DFT results

Sr₃FeNb₂O₉ (P3̄m1) / GGA-PBEsol (remark: another spin order may be lower) / magnetic moment 4.00 μB/formula unit
K2MgSiSe4 (C2) / HSEsol / net magnetic moment 0.00 μB per formula unit
LaAgO₃ (Pbcm) / r²SCAN / total magnetic moment 0.00 μB per formula unit
BaCu₂O₄ (P4/mnc) / HSE / total spin moment 0.00 μB per formula unit